Computed values

BaCu3P3 (Pm-3n)
functional: DFT (r2SCAN)
avg. Im ε$_{inter}$ for λ from 800 to 2500 nm: 32

monoclinic CuAgGe$_2$N$_2$O$_2$ (Pm)
functional: DFT (PBEsol)
incompressibility: 72 GPa

Sr6As2PSe (P21/c)
functional: r2SCAN+rVV10
magnetic moment per atom: 0.10 Bohr magnetons per atom

tetragonal intermetallic HfNbNi$_{14}$ (P4/mmm)
functional: r2SCAN + SOC
magnetic anisotropy ΔE: 0.039 meV per magnetic atom
magnetic hardness parameter: 1.16
upper limit of the energy product: 25 kJ/m³
spin magnetisation: 0.36 T

tetragonal yttrium vanadium oxide (YVO$_4$) (I4$_1$/amd), substitutional manganese on the yttrium site
functional: r2SCAN with HSE06 band edges
remark: further charges may be stable
number of singly occupied orbitals in the +3 charge state: 1
number of singly occupied orbitals in the +1 charge state: 3
number of singly occupied orbitals in the 0 charge state: 4
number of singly occupied orbitals in the -1 charge state: 5

tetragonal intermetallic ScMg$_{14}$In (P4/mmm)
functional: DFT (r2SCAN)
ε$_2$ at 3 eV excluding the intraband (Drude) term: 4.4
ε$_2$ at 5 eV excluding the intraband (Drude) term: 1.0

tetragonal ordered AlP$_{0.25}$As$_{0.75}$ (P-4m2)
functional: DFT (r2SCAN)
softest optical mode frequency at q = 0 (negative if unstable): 90.09 cm⁻¹
Tr(κ$_L$)/3 at 300 K: 59.18 W/(m K)
κ$_{ph}$(300 K) perpendicular to the c axis: 63.86 W/(m K)
phonon thermal conductivity along the c-axis at 300 K: 49.82 W/(m K)
average κ$_L$ at 300 K (isotopically pure): 59.18 W/(m K)

Th2S5 (Pbcn)
functional: DFT (r2SCAN)
elastic tensor component C$_{11}$: 161 GPa
elastic tensor component C$_{12}$: 68.8 GPa
elastic tensor component C$_{13}$: 71.6 GPa
elastic tensor component C$_{22}$: 177 GPa
elastic tensor component C$_{23}$: 74.1 GPa
elastic tensor component C$_{33}$: 148 GPa

monoclinic BiSb$_3$Te$_6$ (Cm), antimony antisite on the bismuth site, in the growth environment that most promotes this defect
functional: r2SCAN+rVV10 with HSE06 band edges
defect formation enthalpy with the Fermi energy at midgap: -0.06 eV

Tb5O4F7 (Aem2), (010) surface
functional: DFT (r2SCAN)
surface energy σ: 0.66 J/m2

orthorhombic nickel palladium selenide (NiPd$_2$Se) (Cmcm), double counting: fixed, bands: pbesol, kelvin: 600
functional: PBEsol+DMFT at 600 K with no U on the anions and a fixed double counting, paramagnetic
DMFT-calculated electronic gap of the paramagnet: 0.0 eV
correlation-induced mass enhancement calculated with DMFT: 1.66
Sommerfeld coefficient γ per formula unit from DMFT: 8.8 mJ/(mol K²)
largest long-lived local moment along one axis in paramagnetic DMFT: 0.31 Bohr magnetons
maximum root-mean-square z component of the instantaneous local moment in DMFT: 1.01 Bohr magnetons

rhombohedral potassium lithium copper arsenide (KLi$_2$Cu$_2$As$_2$) (R-3m)
functional: DFT (r2SCAN)
ε$_2$ at 3 eV excluding the intraband (Drude) term: 3.3
ε$_2$ at 5 eV excluding the intraband (Drude) term: 7.1

monoclinic sodium chromium hafnium sulfide (Na$_2$CrHf$_2$S$_6$) (C2/m)
functional: DFT (r2SCAN)
average QTAIM charge of Na: 0.87 e
average QTAIM charge of Cr: 1.27 e
average QTAIM charge of Hf: 2.26 e
average QTAIM charge of S: -1.25 e

triclinic In$_6$Al$_6$SbAs$_{11}$ (P1)
functional: hybrid DFT (HSE06)
theoretical E$_{gap}$ with SO coupling: 1.33 eV

MgZn3S2Se2 (R3m), -1% uniaxial strain along [0001]
functional: DFT (r2SCAN)
softest optical mode frequency at q = 0 (negative if unstable): 45.77 cm⁻¹
average high-frequency dielectric constant: 5.367
static refractive index n(0) averaged over directions: 2.317
birefringence Δn (n$_e$ − n$_o$): -0.022

monoclinic intermetallic Sc$_3$InSn$_2$ (C2/c)
functional: DFT (r2SCAN)
shortest Sc–In bond length: 2.96 angstrom
shortest Sc–Sn bond length: 2.98 angstrom